Calculated properties

- MnTi2S6 (P-3m1, trigonal): r²SCAN+rVV10 magnetic ordering temperature in the mean-field approximation 226 K, Curie–Weiss temperature 224 K
- Ca2GaRuO6 (P21/c): DFT-r2SCAN magnetic ordering temperature in the mean-field approximation 48 K, Curie–Weiss temperature -138 K
- NaW2O2Br6 (Imm2, orthorhombic): DFT-r2SCAN magnetic ordering temperature in the mean-field approximation 449 K, Curie–Weiss temperature 373 K, magnon bandwidth 274 meV, maximum spin wave speed c_max 27 km/s
- HgFeHF6 (P1, triclinic): r²SCAN+U (remark: Some of its fitted couplings may be false, so none of these values can be relied on) magnetic ordering temperature in the mean-field approximation 14 K, Curie–Weiss temperature -18 K, magnon bandwidth 1.9 meV, maximum spin wave speed c_max 1.1 km/s, spin-wave velocity along the slowest direction 0.14 km/s
- CsMnH3 (P63/mmc, hexagonal): DFT-r2SCAN (remark: With all its spins parallel, the crystal lies 64 meV per spin above this order in r2SCAN, which is far less than in the model. So its spins don't follow the model, and none of these values can be relied on) magnetic ordering temperature in the mean-field approximation 736 K, Curie–Weiss temperature -749 K
- C16H18Cu3N2O18P4 (P-1, triclinic): r²SCAN+rVV10 magnetic ordering temperature in the mean-field approximation 104 K, Curie–Weiss temperature -95 K, magnon bandwidth 46 meV, maximum spin wave speed c_max 32 km/s
- SrMg14NiO16 (P4/mmm, tetragonal): DFT-r2SCAN magnetic ordering temperature in the mean-field approximation 219 K, Curie–Weiss temperature -207 K, magnon bandwidth 60 meV, maximum spin wave speed c_max 39 km/s
- CsSrVF6 (Imma, orthorhombic): r²SCAN+U magnetic ordering temperature in the mean-field approximation 3.9 K, Curie–Weiss temperature -4.0 K, magnon bandwidth 1.0 meV, maximum spin wave speed c_max 0.57 km/s, spin-wave velocity along the slowest direction 0.10 km/s
- ScVSb (Pnma, orthorhombic): DFT-r2SCAN (remark: The state that began with all its spins parallel has lost its moments, and lies 143 meV per spin above this order in r2SCAN, which is far less than parallel spins do in the model. So its spins don't follow the model, and none of these values can be relied on) magnetic ordering temperature in the mean-field approximation 1460 K, Curie–Weiss temperature -1410 K, magnon bandwidth 335 meV
- Rb3Li2F6 (Fmmm, orthorhombic): DFT-r2SCAN magnetic ordering temperature in the mean-field approximation 255 K, Curie–Weiss temperature 255 K, magnon bandwidth 1040 meV
- La2Rh3Sn5 (Ibam, orthorhombic): DFT-r2SCAN magnetic ordering temperature in the mean-field approximation 102 K, Curie–Weiss temperature 101 K, magnon bandwidth 283 meV
- NaBaCr2F9 (P21/c, monoclinic): r²SCAN+U magnetic ordering temperature in the mean-field approximation 10 K, Curie–Weiss temperature 2.6 K, magnon bandwidth 2.7 meV, maximum spin wave speed c_max 0.34 km/s
- MgMnB2O5 (P-1, triclinic): r²SCAN+U magnetic ordering temperature in the mean-field approximation 57 K, Curie–Weiss temperature -61 K, magnon bandwidth 6.1 meV, maximum spin wave speed c_max 2.8 km/s
- La2CoNiC (P4/mmm, tetragonal): DFT-r2SCAN (remark: The state that began with all its spins parallel has lost its moments, and lies 55 meV per spin above this order in r2SCAN, which is far less than parallel spins do in the model. So its spins don't follow the model, and none of these values can be relied on) magnetic ordering temperature in the mean-field approximation 601 K, Curie–Weiss temperature -364 K, magnon bandwidth 685 meV, maximum spin wave speed c_max 300 km/s
- Sr3Co4Si4 (I-43m, cubic): DFT-r2SCAN (remark: The state that began with all its spins parallel has lost its moments, and lies 9.1 meV per spin above this order in r2SCAN, which is far less than parallel spins do in the model. So its spins don't follow the model, and none of these values can be relied on) magnetic ordering temperature in the mean-field approximation 333 K, Curie–Weiss temperature -181 K, magnon bandwidth 234 meV
- AgPdTi2F11 (C2/m, monoclinic): DFT-r2SCAN magnetic ordering temperature in the mean-field approximation 24 K, Curie–Weiss temperature -22 K, magnon bandwidth 6.2 meV, maximum spin wave speed c_max 6.2 km/s, spin-wave velocity along the slowest direction 0.28 km/s
- Ti4Ni3Pd (R-3m, rhombohedral): DFT-r2SCAN magnetic ordering temperature in the mean-field approximation 348 K, Curie–Weiss temperature 346 K
- MgCr2O6 (C2/m, monoclinic): r²SCAN+U magnetic ordering temperature in the mean-field approximation 106 K, Curie–Weiss temperature 102 K, magnon bandwidth 90 meV, maximum spin wave speed c_max 3.7 km/s, spin-wave velocity along the slowest direction 0.33 km/s
- Ca4MnO5 (I4/m): r²SCAN+U magnetic ordering temperature in the mean-field approximation 40 K, Curie–Weiss temperature -41 K, magnon bandwidth 4.2 meV, maximum spin wave speed c_max 3.0 km/s, spin-wave velocity along the slowest direction 0.39 km/s
- Sc4RuGa (P4/mmm, tetragonal): DFT-r2SCAN magnetic ordering temperature in the mean-field approximation 345 K, magnon bandwidth 517 meV
- Cs2MgMnCl6 (Fm-3m, cubic): r²SCAN+U+rVV10 magnetic ordering temperature in the mean-field approximation 4.7 K, Curie–Weiss temperature -14 K, magnon bandwidth 0.97 meV, maximum spin wave speed c_max 0.74 km/s
- VMoO5 (Cm, monoclinic): DFT-r2SCAN magnetic ordering temperature in the mean-field approximation 159 K, Curie–Weiss temperature -120 K, magnon bandwidth 113 meV, maximum spin wave speed c_max 57 km/s
- Zn4MnSe5 (Cm): DFT-r2SCAN magnetic ordering temperature in the mean-field approximation 163 K, Curie–Weiss temperature -168 K
- Mg3Ni3PdO8 (R-3m): r²SCAN+U magnetic ordering temperature in the mean-field approximation 33 K, Curie–Weiss temperature 18 K, magnon bandwidth 16 meV, maximum spin wave speed c_max 1.4 km/s